Within DFT-HSE06, C10H9AuBrNS [P-1] is found to have a calculated energy band gap of 3.9 eV.

Within r2SCAN+U shifted to the HSE06 gap, GaFeAg2O4 [P-3m1] is found to have an ordinary refractive index at 589 nm of 2.56 and a nc(589 nm) of 2.42.

Within r2SCAN+rVV10, Bi2AlBa [P4/nmm] is found to have a DOS-weighted average of E − EF over occupied Bi 6p states of -2.07 eV.

melt-quenched amorphous Zn0.5Sn0.38Ga0.12O1.44 was studied in r2SCAN+rVV10 (remark: a learned potential made the glass; this method failed its lab check; its conductivities tend to be low), where its diffuson thermal conductivity (Allen-Feldman) at 300 K equals 0.839 W/m·K and its thermal diffusivity α at 300 K equals 0.318 mm²/s.

Co3Ga2Sn2 [Immm] (double counting: fixed, bands: pbesol, kelvin: 300) was studied in PBEsol+DMFT at 300 K with a fixed double counting, paramagnetic, where its calculated paramagnetic-phase band gap from dynamical mean-field theory equals 0.0 eV, its m*/m_DFT from DMFT equals 1.59, its Sommerfeld coefficient γ per formula unit from DMFT equals 22.8 mJ/(mol K²), its largest long-time local moment (z component, paramagnetic DMFT) equals 0.19 Bohr magnetons and its largest unscreened (instantaneous) local moment along one axis within DMFT equals 1.37 Bohr magnetons.

The (010) surface of Ga3NPAs [Imm2] (5.5 Å film) was studied in HSEsol, where its surface IP equals 5.1 eV.

Sr2MgAg3Ge4 [P-4m2] was studied in DFT-r2SCAN, where its Fermi-level DOS projected onto Sr 4d orbitals (per eV per Sr atom) equals 0.27, its Fermi-level DOS projected onto Ag 4d orbitals (per eV per Ag atom) equals 0.099, its Fermi-level DOS projected onto Ge 4s orbitals (per eV per Ge atom) equals 0.043 and its Fermi-level DOS projected onto Ge 4p orbitals (per eV per Ge atom) equals 0.60.

Within r2SCAN with HSE06 band edges, interstitial Y in YCuSe2 [P2/m] is found to have a number of unpaired electrons in the +3 charge state of 0.00, a number of unpaired electrons in the +2 charge state of 1 and a number of unpaired electrons in the +1 charge state of 0.00.